monoclinic VZr$_2$HfTe$_8$ in P2/m; rVV10 (remark: another spin order may be lower); total magnetic moment: 1.43 μB per formula unit
RbLaRu2O6 in P4/mmm; DFT (PBE) (remark: another spin order may be lower); total magnetic moment: 0.93 μB per formula unit
rhombohedral Zr$_4$SBr$_2$ in R3m; r2SCAN meta-GGA; total magnetic moment: 0.00 μB per formula unit
tetragonal VGeO$_4$ in I4$_1$md; HSE06 hybrid DFT (remark: other calculations of this phase find no net moment); total magnetic moment: 1.00 μB per formula unit
monoclinic Cu$_2$Na$_3$Te$_3$ in C2/m; r2SCAN+rVV10; total magnetic moment: 0.00 μB per formula unit
monoclinic Sc$_3$YLa in C2/m; r2SCAN meta-GGA; total magnetic moment: 0.2 μB per formula unit
L21 SnMnNi$_2$; r2SCAN meta-GGA; total magnetic moment: 4.43 μB per formula unit
trigonal Co$_3$Fe$_2$Ge in P$\bar{3}$m1; r2SCAN meta-GGA; total magnetic moment: 10.87 μB per formula unit
Zr2PI2 in R-3m; r2SCAN+rVV10; total magnetic moment: 0.00 μB per formula unit
tetragonal TiCu$_6$O$_8$ in I422; r2SCAN meta-GGA; total magnetic moment: 0.00 μB per formula unit
orthorhombic Bi$_2$PtCa$_3$ in Pnma; r2SCAN meta-GGA; total magnetic moment: 0.00 μB per formula unit
tetragonal Pb$_2$Os$_2$Ho in I4/mmm; DFT (PBEsol) (remark: another spin order may be lower); total magnetic moment: 3.56 μB per formula unit